Simulation summary

compound & symmetry & functional & volume per atom [A^3/atom] \\
\hline
trigonal Ti$_{5}$Pt$_{2}$AuC$_{4}$ & #164 & r2SCAN & 12.3 \\
rhombohedral ZrF & #166 & r²SCAN+rVV10 & 16.3 \\
monoclinic Tl$_{5}$GaBr$_{6}$ & #12 & r²SCAN+rVV10 & 34.9 \\
hexagonal Y$_{3}$Mg$_{3}$RhCuZn & #174 & r2SCAN & 21.6 \\
monoclinic Nb$_{5}$Ir & #12 & r2SCAN & 17.3 \\
InNbF5 & Imma & r²SCAN+rVV10 & 17.9 \\
ScTi2Co3 & P4/mmm & PBEsol & 13.3 \\
orthorhombic TiCuZnSn & #47 & HSE06 & 16.1 \\
Cd5ZnS2Te4 & Cm & Stillinger-Weber (force field) & 29.7 \\
monoclinic Sc$_{4}$SnAsSe$_{2}$ & #10 & r2SCAN & 21.8 \\
orthorhombic NaCaNb$_{2}$O$_{6}$ & #31 & r2SCAN & 12.0 \\
CaAg4P2 & Cmmm & r2SCAN & 18.4 \\